La2SnSb in R-3m
functional: r²SCAN
magnetic moment: 0.00 μB/formula unit

Ru2 Sb1 Y1 in Fm-3m
functional: r2SCAN+rVV10
magnetic moment: 0.00 μB/formula unit